First-principles data

We ran GGA-PBEsol on Pt<sub>4</sub>SiGe (#74) and found that its conventional cell volume is 365.4 Å³ and its number of formula units Z is 4.
We ran r²SCAN on Ti<sub>2</sub>Ni<sub>3</sub> (#63) and found that its unit cell volume is 252.7 Å³ and its number of formula units Z is 4.
We ran r²SCAN on Ni<sub>2</sub>AlO<sub>4</sub> (#227) and found that its volume of the conventional unit cell is 529.8 Å³ and its number of formula units Z is 8.
We ran r²SCAN on IrAl<sub>2</sub>Si<sub>2</sub> (#12) and found that its unit cell volume is 309.6 Å³ and its number of formula units Z is 4.
When epsilon-Cu<sub>3</sub>Sn (#63) is calculated with GGA-PBE, the unit cell volume (Z = 20) is 1168 Å³.
We ran SevenNet-l3i5 (machine-learned potential) on FeCo<sub>3</sub>Pd<sub>4</sub>Ni<sub>6</sub> (#6) and found that its unit-cell volume is 176.3 Å³ and its number of formula units Z is 1.
When NaAg<sub>2</sub>F<sub>6</sub> (#15) is calculated with r²SCAN, the unit cell volume is 482.4 Å³ and the number of formula units Z is 4.
We ran r²SCAN on Y<sub>5</sub>ZnTe<sub>4</sub> (#87) and found that its unit cell volume is 576.2 Å³, its number of atoms in the cell is 20 and its volume per atom is 28.81 Å³.
When Cs<sub>4</sub>PdPtNi<sub>2</sub>H<sub>12</sub> (#12) is calculated with r²SCAN, the volume of the unit cell (Z = 2) is 676.6 Å³.
When MoCo<sub>2</sub>Pt (#123) is calculated with GGA-PBEsol, the cell volume (Z = 1) is 49.78 Å³ and the volume per atom is 12.45 Å³.
We ran DFT-LDA on CdZnO<sub>2</sub> (#115) and found that its unit cell volume is 53.94 Å³, its number of formula units Z is 1 and its volume per atom is 13.48 Å³.
We ran r2SCAN+rVV10 on PdP2F12 (P-1) and found that its unit cell volume is 172.6 Å³ and its number of formula units Z is 1.